Ge₂PtS₂Te (#156) by HSEsol+SOC -> unit cell volume 115.1 Å³, number of formula units Z 1